First-principles data

crystal	symmetry	system	method	result
rhombohedral Y3Cu7Zn2	R-3m	-	r2SCAN	average partial charge on yttrium by Bader partitioning 1.57 e; average partial charge on copper by Bader partitioning -0.62 e; average partial charge on zinc by Bader partitioning -0.20 e
orthorhombic Li2RuTeO6	Pnn2	-	r2SCAN	electron effective mass mn* (density of states) 4.4 m0; Nc at 300 K 2.3e+20 per cm³; CB1–CB2 separation within the CBM spin channel 0.00 eV; energy of the opposite-spin conduction band minimum above the CBM 1.42 eV; mh* 2.5 m0; effective hole mass for density of states calculations 3.3 m0
triclinic Ca3As2O6	P-1	(1-10)-oriented surface	r2SCAN	surface energy 0.5 J/m^2
monoclinic BaAgNiAl5	C2/m	-	LDA	N(E) within ~0.4 eV of EF 0.326 states/eV per atom